Calculated properties

* tetragonal Zr₂Rh₄Pd₂B (I4/mmm): r2SCAN unit-cell volume 262.3 Å³, number of atoms in the cell 18
* Na2WO4 (I-42m): MACE-MPA-0 (machine-learned potential) unit-cell volume (Z = 2) 280.4 Å³, volume per atom 20.03 Å³
* tetragonal W₃Mo₃Rh₂ (P-4m2): SOGGA unit-cell volume 119.4 Å³, number of atoms in the cell 8, volume per atom 14.92 Å³
* hexagonal HfMoN₂ (P-6m2): PET-OMat-S (machine-learned potential) unit-cell volume 43.71 Å³, number of atoms in the cell 4